At the r²SCAN level, Ga₃AuSc₂ in P3m1, trigonal shows an E_f of -0.73 eV atom⁻¹.
According to HSE, MnRbCsCl₄ in P2₁/m, monoclinic has a calculated minimum direct band gap of 5.29 eV.